DFT-r2SCAN predicts that F$_8$GePd [#44] (species: F2) has a mean energy to give off all its F2 of 4.65 eV per molecule and a mass that it can give off as F2 of 45.9 %.